First-principles data

Compound & Space group & Method & Result \\
\hline
Rb2AgInF6 & Fm-3m & PET-OMat-S (machine-learned potential) & conventional cell volume (Z = 4) 750.2 Å³ \\
Ag5 Cu1 Ni8 & Amm2, no. 38 & MACE-MPA-0 (machine-learned potential) & unit cell volume 379.3 Å³; number of formula units Z 2 \\
Al1 Bi2 Ir1 O6 & P4/mmm, no. 123 & GGA-PBEsol & cell volume (Z = 1) 115.4 Å³ \\
Br7 K1 Ti2 & P2$_1$/m, no. 11 & r²SCAN+U+rVV10 & conventional cell volume 594.0 Å³; number of formula units Z 2 \\
CsCl-type ScAg & - & SCAN & volume of the unit cell (Z = 1) 39.08 Å³ \\
BaEuSc2O5 & P4/mmm & GGA-PBE & cell volume V 133.2 Å³; number of atoms in the cell 9 \\
L12 ScPt$_3$ & - & DFT-LDA & unit-cell volume 60.21 Å³; number of formula units Z 1 \\
α-Mg2V2O7 & P21/c & HSE06 hybrid DFT & volume of the conventional unit cell (Z = 4) 516.1 Å³ \\
Mg1 Ru5 V4 & P4/mmm, no. 123 & r2SCAN meta-GGA & conventional cell volume 137.0 Å³; number of atoms in the cell 10 \\
TmTiFe10Ni & Imm2 & GGA-PBE & unit cell volume 333.8 Å³; number of atoms in the cell 26 \\
B2 Be1 Ir5 Mg2 & P4/mbm, no. 127 & r2SCAN meta-GGA & cell volume 244.2 Å³; number of atoms in the cell 20 \\
AgV2Ga4 & I4/mmm & PET-OMAD-S (machine-learned potential) & unit-cell volume 214.6 Å³; number of formula units Z 2 \\
Ir1 Nb1 Si1 & F$\bar{4}$3m, no. 216 & r2SCAN meta-GGA & conventional cell volume 207.5 Å³; number of formula units Z 4 \\
elpasolite Cs$_2$NaBiCl$_6$ & - & HSE06 hybrid DFT & unit-cell volume (Z = 4) 1325 Å³; volume per atom 33.12 Å³ \\
Ge3C2 & R3m & rev-vdW-DF2 & conventional cell volume (hexagonal axes) 447.1 Å³; number of atoms in the cell 30 \\
diamond-cubic Ge & Fd-3m & PW91 & unit-cell volume 191.4 Å³; number of atoms in the cell 8 \\